First-principles data

| crystal | symmetry | method | result |
|---|---|---|---|
| Ca₃Cu₂Ga₂ | #57 | r2SCAN meta-GGA | Vzz(Cu) 6.40 ×10²¹ V/m²; EFG asymmetry parameter η at the Cu site 0.14; abs(CQ) for Cu 34.1 MHz; highest ν_NQR(Cu) 17.1 MHz |
| ZrFePt₂ | #139 | r2SCAN meta-GGA | Vzz(Zr) -2.36 ×10²¹ V/m²; EFG asymmetry parameter η at the Zr site 0.00; abs(CQ) for Zr 10.1 MHz; highest ν_NQR(Zr) 3.02 MHz; Vzz(Fe) 6.87 ×10²¹ V/m²; EFG asymmetry parameter η at the Fe site 0.00 |
| Y₄CuAg₂Al | #166 | r2SCAN meta-GGA | Vzz(Al) -0.60 ×10²¹ V/m²; EFG asymmetry parameter η at the Al site 0.00; abs(CQ) for Al 2.14 MHz; highest ν_NQR(Al) 0.641 MHz |
| ScCo4Ru | F-43m | r2SCAN meta-GGA | Vzz(Sc) 0.00 ×10²¹ V/m²; Vzz(Co) -4.65 ×10²¹ V/m²; EFG asymmetry parameter η at the Co site 0.00; abs(CQ) for Co 47.2 MHz; highest ν_NQR(Co) 10.1 MHz; Vzz(Ru) 0.00 ×10²¹ V/m² |
| Y₃NiSi₃ | #44 | r2SCAN meta-GGA | Vzz(Ni) 3.99 ×10²¹ V/m²; abs(CQ) for Ni 15.6 MHz; highest ν_NQR(Ni) 7.84 MHz |
| LaMgPd2Zn2 | P-3m1 | r2SCAN meta-GGA | Vzz(La) -5.23 ×10²¹ V/m²; EFG asymmetry parameter η at the La site 0.00; abs(CQ) for La 26.1 MHz; highest ν_NQR(La) 5.59 MHz; Vzz(Mg) 0.95 ×10²¹ V/m²; EFG asymmetry parameter η at the Mg site 0.00 |
| TiFeRuGa | #119 | r2SCAN meta-GGA | Vzz(Ti) -0.37 ×10²¹ V/m²; EFG asymmetry parameter η at the Ti site 0.61; abs(CQ) for Ti 2.19 MHz; highest ν_NQR(Ti) 0.452 MHz; Vzz(Fe) -4.96 ×10²¹ V/m²; EFG asymmetry parameter η at the Fe site 0.00 |
| YAgPb | #189 | r2SCAN meta-GGA | Vzz(Y) 3.36 ×10²¹ V/m²; EFG asymmetry parameter η at the Y site 0.79; Vzz(Ag) -0.83 ×10²¹ V/m²; EFG asymmetry parameter η at the Ag site 0.13 |
| YAuTe₂ | #46 | r2SCAN+rVV10 | Vzz(Y) 4.72 ×10²¹ V/m²; EFG asymmetry parameter η at the Y site 0.36 |
| Li₄HP₅O₁₅ | #2 | r2SCAN meta-GGA | Vzz(H) 1.54 ×10²¹ V/m²; EFG asymmetry parameter η at the H site 0.28; abs(CQ) for H 0.106 MHz; highest ν_NQR(H) 0.087 MHz |
| PdSiSe | #29 | r2SCAN meta-GGA | Vzz(Si) 2.62 ×10²¹ V/m²; EFG asymmetry parameter η at the Si site 0.21; Vzz(Se) 5.69 ×10²¹ V/m²; EFG asymmetry parameter η at the Se site 0.22 |
| La₂YMg₃Ir₂Pt | #38 | r2SCAN meta-GGA | Vzz(La) 3.02 ×10²¹ V/m²; abs(CQ) for La 15.0 MHz; highest ν_NQR(La) 3.21 MHz; Vzz(Y) -3.11 ×10²¹ V/m²; EFG asymmetry parameter η at the Y site 0.71 |
| BaRh₂Cu | #166 | r2SCAN meta-GGA | Vzz(Ba) -13.2 ×10²¹ V/m²; EFG asymmetry parameter η at the Ba site 0.00; abs(CQ) for Ba 75.3 MHz; highest ν_NQR(Ba) 37.7 MHz; Vzz(Rh) -2.49 ×10²¹ V/m²; EFG asymmetry parameter η at the Rh site 0.00 |
| Ru₂Sb₃Te | #6 | r2SCAN meta-GGA | Vzz(Te) -16.0 ×10²¹ V/m²; EFG asymmetry parameter η at the Te site 0.82 |
| Sr₃In₄Ge₂ | #12 | r2SCAN meta-GGA | Vzz(Ge) -11.7 ×10²¹ V/m²; EFG asymmetry parameter η at the Ge site 0.32; abs(CQ) for Ge 55.3 MHz; highest ν_NQR(Ge) 9.14 MHz |
| MnPdPt₂ | #139 | r2SCAN meta-GGA | Vzz(Mn) -1.06 ×10²¹ V/m²; EFG asymmetry parameter η at the Mn site 0.00; abs(CQ) for Mn 8.42 MHz; highest ν_NQR(Mn) 2.53 MHz; Vzz(Pd) -3.49 ×10²¹ V/m²; EFG asymmetry parameter η at the Pd site 0.00 |
| K₂UAs₂O₉ | #59 | r2SCAN meta-GGA | Vzz(U) 97.0 ×10²¹ V/m²; EFG asymmetry parameter η at the U site 0.08 |
| Ag2CuSiS4 | I-4 | r2SCAN meta-GGA | Vzz(S) 8.33 ×10²¹ V/m²; EFG asymmetry parameter η at the S site 0.17; abs(CQ) for S 14.0 MHz; highest ν_NQR(S) 7.02 MHz |
| Y₆N₃SeS₂ | #12 | r2SCAN meta-GGA | Vzz(Se) 4.78 ×10²¹ V/m²; EFG asymmetry parameter η at the Se site 0.08; Vzz(S) 2.41 ×10²¹ V/m²; EFG asymmetry parameter η at the S site 0.04; abs(CQ) for S 4.04 MHz; highest ν_NQR(S) 2.02 MHz |
| Pd₄Cu₃Zn₂ | #164 | r2SCAN meta-GGA | Vzz(Zn) 1.10 ×10²¹ V/m²; EFG asymmetry parameter η at the Zn site 0.01; abs(CQ) for Zn 3.23 MHz; highest ν_NQR(Zn) 0.970 MHz |
| V₂RuIr | #11 | r2SCAN meta-GGA | Vzz(Ru) 3.27 ×10²¹ V/m²; abs(CQ) for Ru 36.4 MHz; highest ν_NQR(Ru) 10.5 MHz |
| Co2Ni | C2/m | r2SCAN meta-GGA | Vzz(Ni) 0.18 ×10²¹ V/m²; EFG asymmetry parameter η at the Ni site 0.02; abs(CQ) for Ni 0.692 MHz; highest ν_NQR(Ni) 0.346 MHz |
| Ag₄HfSe₄ | #121 | r2SCAN+rVV10 | Vzz(Hf) 3.25 ×10²¹ V/m²; EFG asymmetry parameter η at the Hf site 0.00; abs(CQ) for Hf 265 MHz; highest ν_NQR(Hf) 56.8 MHz; Vzz(Se) -3.37 ×10²¹ V/m²; EFG asymmetry parameter η at the Se site 0.13 |
| TlGaGeF₆ | #5 | r2SCAN meta-GGA | Vzz(Ge) -12.3 ×10²¹ V/m²; EFG asymmetry parameter η at the Ge site 0.50; abs(CQ) for Ge 58.5 MHz; highest ν_NQR(Ge) 9.56 MHz |